DFT results

We ran PBEsol on Al2InP2Sb (space group P3m1, no. 156) and found that its elastic Debye temperature θD is 292.5 K.